First-principles data

* CsZn2InCl8 [R-3]: r2SCAN+rVV10 shifted to the HSE06 gap onset of direct absorption at 1 per μm 4.11 eV, calculated onset above band gap 0.17 eV, onset of direct absorption at 10 per μm 4.94 eV, direct absorption at 589 nm 0.00 per μm, efficiency of an ideal solar cell 0.5 μm thick by direct absorption 0.0 %
* Sr2Pt4GeSb3 [P-4m2]: DFT-r2SCAN states at Fermi level with spin-orbit coupling 0.46 per eV per atom